Formula, Symmetry, Theory, Remark, Result
CuAu-I ordered GaInAs2, P-4m2, DFT (PBE), -, volume of the conventional unit cell 106.4 Å³; number of formula units Z 1
CaPb2S3, Immm, r2SCAN+rVV10, -, volume of the conventional unit cell (12 atoms) 302.6 Å³
Nb2YN4, C2/m, r2SCAN meta-GGA, -, volume of the conventional unit cell (Z = 2) 186.2 Å³
MgPb2Se2Te, Immm, DFT-LDA, -, volume of the conventional unit cell 320.1 Å³; number of formula units Z 2
strontium hexafluorogermanate (SrGeF6), Immm, DFT (PBEsol), -, volume of the conventional unit cell 297.0 Å³; number of atoms in the cell 16
ordered K0.5Rb0.5CdRuCl6, C2, PET-OMat-S (machine-learned potential), -, volume of the conventional unit cell 1089 Å³; number of atoms in the cell 36
rock-salt zinc(II) oxide, Fm-3m, PW91, -, volume of the conventional unit cell (Z = 4) 80.53 Å³; volume per atom 10.07 Å³
Cu2MnAl Heusler alloy, Fm-3m, rev-vdW-DF2, -, volume of the conventional unit cell (Z = 4) 205.0 Å³; volume per atom 12.81 Å³
SnMn3As, R-3m, MACE-MPA-0 (machine-learned potential), not the ground state; doubtful: it relaxed to a cell whose proportions differ from the given one's by over 8%, volume of the conventional unit cell (hexagonal axes) 288.1 Å³; number of formula units Z 3
SnCdCs2TeSe3, P21, DFT (PBEsol), -, volume of the conventional unit cell (Z = 2) 540.8 Å³; volume per atom 33.80 Å³
ScTeSe, Cm, r2SCAN meta-GGA, -, volume of the conventional unit cell (12 atoms) 336.3 Å³; volume per atom 28.02 Å³
CdRb2K2P2, R3m, PBEsol+D3(BJ), -, volume of the conventional unit cell (hexagonal axes) 733.5 Å³; number of formula units Z 3
ZnErRbO3, P63/mmc, r2SCAN meta-GGA, -, volume of the conventional unit cell 199.2 Å³; number of formula units Z 2
Ba2CdAs2, Cmc21, HSE06 hybrid DFT, -, volume of the conventional unit cell (Z = 4) 656.0 Å³; volume per atom 32.80 Å³
Ba2Sr2BiSb, Imm2, DFT-LDA, -, volume of the conventional unit cell 462.1 Å³; number of formula units Z 2
Ga5InAs6, P31m, PET-OMAD-S (machine-learned potential), -, volume of the conventional unit cell 282.8 Å³; number of atoms in the cell 12
RhLaSb, Pnma, r2SCAN+rVV10, -, volume of the conventional unit cell 278.2 Å³; number of formula units Z 4
Pt12AlGa3, P-42m, r2SCAN meta-GGA, -, volume of the conventional unit cell 239.1 Å³; number of atoms in the cell 16
Ca3V2O8, C2/m, DFT (PBEsol), -, volume of the conventional unit cell 333.0 Å³; number of formula units Z 2
Ta3CN2, Ima2, SevenNet-0 (machine-learned potential), -, volume of the conventional unit cell 283.0 Å³; number of atoms in the cell 24
Mn3N, Cmmm, r2SCAN meta-GGA, -, volume of the conventional unit cell (Z = 4) 194.9 Å³
Zr2TiS6, C2/m, HSE06+D3(BJ), -, volume of the conventional unit cell 364.9 Å³; number of atoms in the cell 18; volume per atom 20.27 Å³
CaWB3, P21/m, r2SCAN meta-GGA, -, volume of the conventional unit cell (10 atoms) 114.5 Å³; volume per atom 11.45 Å³
Al6Ni2PtRh3, P4mm, DFT (PBEsol), -, volume of the conventional unit cell (12 atoms) 155.8 Å³; volume per atom 12.98 Å³
BiNaCs2, Cmcm, DFT (PBE), -, volume of the conventional unit cell 832.2 Å³; number of atoms in the cell 16; volume per atom 52.01 Å³
SnSiO3, R-3, r2SCAN+rVV10, -, "volume of the conventional unit cell (hexagonal axes, 30 atoms) 399.3 Å³; volume per atom 13.31 Å³"
cesium tetrachloroaurate(III) (CsAuCl4), C2/c, r2SCAN+rVV10, -, volume of the conventional unit cell 722.4 Å³; number of formula units Z 4
In2NP, R3m, PET-OMAD-S (machine-learned potential), -, "volume of the conventional unit cell (hexagonal axes, 12 atoms) 242.0 Å³"
Na5TlF8, I-4, r2SCAN+rVV10, -, volume of the conventional unit cell 324.8 Å³; number of formula units Z 2
Kr, P63/mmc, vdW-DF3-opt1, -, volume of the conventional unit cell (2 atoms) 84.43 Å³
tungsten monophosphide (WP), P-6m2, vdW-DF-C09, -, volume of the conventional unit cell 28.99 Å³; number of formula units Z 1
caesium triiodide (CsI3), R-3m, PET-OMat-S (machine-learned potential), -, "volume of the conventional unit cell (hexagonal axes, 12 atoms) 924.4 Å³"